Computed values

| Crystal | Symmetry | Theory | Result |
|---|---|---|---|
| orthorhombic RuCo₂Rh₆ | Immm | DFT-PBEsol | unit cell volume (18 atoms) 230.3 Å³; volume per atom 12.79 Å³ |
| tetragonal Sr₂ZnSn₂OS₆ | P4̄2₁m | r2SCAN+rVV10 | unit cell volume 588.7 Å³; number of formula units Z 2; volume per atom 24.53 Å³ |
| α-GeTe | R3m | PET-OMat-S (machine-learned potential) | unit cell volume (hexagonal axes, Z = 3) 170.1 Å³; volume per atom 28.35 Å³ |
| monoclinic Hg₃S₂Se | Cm | Stillinger-Weber (force field) | unit-cell volume 625.8 Å³; number of atoms in the cell 24 |
| tetragonal InTiCN | P4/mmm | DFT-PBE | unit cell volume 47.66 Å³; number of formula units Z 1 |
| orthorhombic TiTaRuPt | Pmmm | RPBE | conventional cell volume 64.26 Å³; number of atoms in the cell 4; volume per atom 16.06 Å³ |
| 3R-YCuO₂ | - | DFT-PBEsol | conventional cell volume (hexagonal axes) 180.8 Å³; number of formula units Z 3 |
| monoclinic Ag₅In₆ | C2/m | DFT-r2SCAN | cell volume (22 atoms) 477.2 Å³; volume per atom 21.69 Å³ |